AgIn₄AlSe₈ (No. 111) was studied in r2SCAN+rVV10, where its stiffness coefficient c11 equals 51.0 GPa, its stiffness coefficient c12 equals 31.8 GPa, its stiffness coefficient c13 equals 25.7 GPa, its stiffness coefficient c33 equals 40.8 GPa, its stiffness coefficient c44 equals 18.8 GPa and its stiffness coefficient c66 equals 26.7 GPa.
SrGe₂I₆ (No. 12) was studied in rVV10, where its lowest optical phonon frequency at Γ (imaginary shown as negative) equals 24.70 cm^-1.